- TaWSi2C4 [#156]: r²SCAN+SOC volume 11.8 A^3/atom
- non-crystalline Ta–Co–W (76 at.% Ta, 13 at.% Co and 11 at.% W): r2SCAN meta-GGA (remark: a learned potential made the glass; this method failed its lab check) κ_ph at room temperature 0.55 W/mK
- alpha-BaAl2Ge2: RPBE N adsorption energy (RPBE) -0.37 eV
- Ag3(NO3)2(SCN) [#2]: r2SCAN meta-GGA electron density-of-states effective mass 1.5 m₀, electron effective density of states (Nc) at room temperature 4.7e+19 cm^-3, energy of the next conduction band above the lowest one 0.18 eV, valence-band hole effective mass 2.1 m₀, m_h* (DOS) 2.4 m₀, hole effective density of states (Nv) at room temperature 9.3e+19 cm^-3
- Rh4SnSb3 [#6]: r2SCAN meta-GGA stiffness coefficient c46 0.6 GPa
- Bi14Mo5O36 [#5], electrons: r²SCAN + spin-orbit coupling (remark: The electrons are so heavy that they may hop rather than move in bands, which the calculation assumes) maximum power factor per unit relaxation time (PF/τ) at room temperature 3.3 ×10¹⁰ W/(m K² s), maximum power factor per unit relaxation time (PF/τ) at 600 K 3.9 ×10¹⁰ W/(m K² s), maximum power factor per unit relaxation time (PF/τ) at 900 K 3.9 ×10¹⁰ W/(m K² s)
- ZrPd8Bi2 [#2]: r2SCAN meta-GGA V_zz at the Zr nucleus 5.43 ×10²¹ V/m², (V_xx − V_yy)/V_zz at the Zr site 0.32, magnitude of the Zr quadrupole coupling constant 23.1 MHz, frequency of the uppermost Zr NQR line 6.80 MHz, V_zz at the Bi nucleus -17.3 ×10²¹ V/m², (V_xx − V_yy)/V_zz at the Bi site 0.23
- Tl3Fe2PaO6 [#164]: HSE06 hybrid DFT theoretical electronic band gap 2.37 eV
- Rb2SrGeCl6 [P21/c]: r²SCAN+rVV10 enthalpy of formation -2.07 eV/atom
- B2 cobalt monosilicide, uniaxially strained by +1.6% along [001], zero transverse strain: GW (G0W0 from PBEsol) electronic DOS in a window of about ±0.2 eV centered on the Fermi energy 0.795 states/eV per atom, spin polarization near the Fermi level -56.45 %
- Rb2BaMgSb2 [#115]: DFT (PBEsol) enthalpy of formation -0.59 eV/atom
- TiNiIr [P63/mmc]: r2SCAN meta-GGA ε_2 at 3 eV excluding the intraband (Drude) term 29, ε_2 at 5 eV excluding the intraband (Drude) term 9.3
- Al6Am4PoO12 [I-43m]: r2SCAN meta-GGA V_zz at the Al nucleus 1.00 ×10²¹ V/m², (V_xx − V_yy)/V_zz at the Al site 0.00, magnitude of the Al quadrupole coupling constant 3.54 MHz, frequency of the uppermost Al NQR line 1.06 MHz, V_zz at the Po nucleus 0.00 ×10²¹ V/m², V_zz at the O nucleus 2.37 ×10²¹ V/m²
- Cu3Mg [Pm-3m], on the lattice of Cu3Ag: DFT (PBEsol) incompressibility 116 GPa
- Ag3MnSe4 [#121]: r²SCAN+rVV10 magnetization M 0.25 μB/atom
- potassium hydroxide (KOH) [#14], electrons: HSE06 + spin-orbit coupling maximum power factor per unit relaxation time (PF/τ) at room temperature 2.8 ×10¹⁰ W/(m K² s), maximum power factor per unit relaxation time (PF/τ) at 600 K 7.9 ×10¹⁰ W/(m K² s), maximum power factor per unit relaxation time (PF/τ) at 900 K 14 ×10¹⁰ W/(m K² s)
- NbMnSi [#62]: r2SCAN meta-GGA theoretical density 6.89 g/cm³, energy relative to competing phases -72 meV per atom, cohesive energy per atom 5.38 eV/atom, N(E_F) 0.30 per eV per atom
- Ba3Fe2AlO9 [#164]: r²SCAN+U per-atom electron population of the occupied Ba(5p) states 5.9, mean energy of the filled barium 5p states measured from the Fermi level -9.71 eV, per-atom electron population of the occupied Fe(3d) states 5.7, mean energy of the filled iron 3d states measured from the Fermi level -5.51 eV, per-atom electron population of the occupied Al(3p) states 0.6, mean energy of the filled aluminum 3p states measured from the Fermi level -3.84 eV
- (1 0 1) CaCu4Zn4 surface [#87], 7.6 Å slab: WC theoretical electronic band gap 0.00 eV
- Sr2InAlS5 [#36]: r2SCAN meta-GGA wavenumber ν̃ of the most intense IR line 381 cm⁻¹, integrated intensity of the strongest infrared absorption band 469 km/mol, infrared intensity sum 3692 km/mol, ω_LO,max 512 cm⁻¹
- NiFe2B2N2Se2S [#7]: r2SCAN meta-GGA theoretical density 4.01 g/cm³, energy relative to competing phases 55 meV per atom, cohesive energy per atom 5.16 eV/atom, N(E_F) 0.18 per eV per atom
- SnGeS2 [#26]: optB86b-vdW theoretical density 4.71 g/cm³, energy relative to competing phases 5 meV per atom
- SrOsAl4 [#51]: r2SCAN meta-GGA theoretical electronic band gap 0.00 eV
- Sr2Co(PO4)2 [#14]: r²SCAN+U Pugh ratio (K/G) 2.36, P-wave velocity V_P 5.42 km/s, shear sound velocity 2.82 km/s, mean sound velocity v_m 3.16 km/s, Debye characteristic temperature 395 K, minimum phonon thermal conductivity 1.1 W/mK